Calculated properties

BaMgPd (space group Pnma) by DFT (r2SCAN) => quadrupole coupling size (Mg) 3.50 MHz, highest NQR line (Mg) 1.05 MHz, field gradient Vzz (Pd) -5.69 ×10²¹ V/m², field gradient's asymmetry (Pd) 0.88, quadrupole coupling size (Pd) 90.8 MHz, highest NQR line (Pd) 24.5 MHz
Rb3Sb2Br9 (space group P-3m1, trigonal), 121Sb Mössbauer spectrum by r2SCAN+rVV10 => isomer shift against InSb (Sb) -8.70 mm/s, quadrupole coupling (Sb) 1.64 mm/s, field gradient Vzz (Sb) -3.75 ×10²¹ V/m², field gradient's asymmetry (Sb) 0.00
Ag3PuBr7 (space group Cm, monoclinic) by r2SCAN+rVV10 => net magnetic moment 0.00 μB per atom
C5H4CoNO3P (space group P2_1/c, monoclinic) by r2SCAN+rVV10 (remark: without LO-TO splitting) => highest zone-center phonon frequency 3250 cm⁻¹
InAl5P3N3 (space group P3m1) by vdW-DF-cx => volume 16.3 Å³ per atom
BaMgPdAg (space group R3m, rhombohedral) by DFT (r2SCAN) => field gradient Vzz (Ba) -9.24 ×10²¹ V/m², field gradient's asymmetry (Ba) 0.00, quadrupole coupling size (Ba) 52.7 MHz, highest NQR line (Ba) 26.4 MHz, field gradient Vzz (Mg) 2.52 ×10²¹ V/m², field gradient's asymmetry (Mg) 0.00
Sr8PdRh3O16 (space group I-4, tetragonal) by hybrid DFT (HSE06) => sizes of the largest moments within atomic spheres (Rh) 0.56 μB, sizes of the largest moments within atomic spheres (O) 0.11 μB
Ba3Sb2O (space group Pbam, orthorhombic), Vac_Sb center, lattice site 4h, frac. coords 0.11 0.98 0.5, in the growth limit where the defect forms most readily by r2SCAN+rVV10 with HSE06 band edges (remark: further charges may be stable) => formation energy with Fermi level in mid gap 0.97 eV
BaYSb (space group P4/nmm) by PET-OMat-S (machine-learned potential) (remark: without LO-TO splitting) => highest zone-center phonon frequency 164 cm⁻¹
C18H12N4 (space group P-1), +3% biaxial strain in the (001) plane by non-SCC DFTB+LJ (tight binding) (remark: doubtful) => hole mass (harmonic mean over directions) 7.018 m_e
calcium orthoborate (space group P-1, triclinic) by DFT (r2SCAN) => electron mass (at 10° from [111]) 0.53 m_e, electron mass (at 16° from [1−10]) 0.83 m_e, electron mass (at 16° from [11−1]) 0.84 m_e
Nb2Rh9Cu (space group P4/mmm, tetragonal) by DFT (r2SCAN) => interband ε2 (0.5 eV) 88, interband ε2 (0.75 eV) 75, interband ε2 (1 eV) 70, interband ε2 (1.25 eV) 57, interband ε2 (1.5 eV) 49, interband ε2 (2 eV) 38
Pd2TaAl (space group P4/mmm) by DFT (r2SCAN) => elastic constant (C11) 286 GPa, elastic constant (C12) 138 GPa, elastic constant (C13) 171 GPa, elastic constant (C33) 259 GPa, elastic constant (C44) 119 GPa, elastic constant (C66) 63.0 GPa
TaNbO5 (space group Pm, monoclinic), (001) biaxial strain, ε = +2.4% by hybrid DFT (HSE06) => calculated smallest direct gap 3.273 eV
Fr2SiCl6 (space group Fm-3m, cubic) by r2SCAN+rVV10 => energy above hull 0.0 meV/atom, density 4.21 g/cm³, formation energy with spin-orbit coupling -1.852 eV/atom
Al6P5As (space group P3m1, trigonal) by GFN1-xTB (tight binding) => volume 21.5 Å³ per atom